1. GaZr2Sb3 [P-4m2, #115]: DFT-r2SCAN weighted surface energy of the Wulff shape 1.01 J/m², area fraction of the dominant facet family in the Wulff shape 24 %, Wulff shape flatness 1.31, elongation of the Wulff polyhedron 1, sphericity of the equilibrium crystal shape 0.94, formation energy E_f of 5 nm NPs -0.479 eV/atom
2. Ga2MgGeN4 [Pmn2_1, #31]: DFT-r2SCAN weighted surface energy of the Wulff shape 1.995 J/m², area fraction of the dominant facet family in the Wulff shape 36 %, Wulff shape flatness 1.06
3. CuTlF3 [I4/mcm, #140]: DFT-r2SCAN weighted surface energy of the Wulff shape 0.40 J/m², area fraction of the dominant facet family in the Wulff shape 39 %, Wulff shape flatness 1, elongation of the Wulff polyhedron 1.38, sphericity of the equilibrium crystal shape 0.93, formation energy E_f of 5 nm NPs -1.864 eV/atom
4. SnSc4Se3 [I4/mmm, #139]: r2SCAN+rVV10 weighted surface energy of the Wulff shape 0.69 J/m², Wulff shape flatness 1, elongation of the Wulff polyhedron 1.09, sphericity of the equilibrium crystal shape 0.81, formation energy E_f of 5 nm NPs -1.421 eV/atom
5. pyrochlore lanthanum stannate: DFT-r2SCAN weighted surface energy of the Wulff shape 1.24 J/m², area fraction of the dominant facet family in the Wulff shape 100 %, Wulff shape flatness 1, elongation of the Wulff polyhedron 1, sphericity of the equilibrium crystal shape 0.90, formation energy E_f of 5 nm NPs -2.670 eV/atom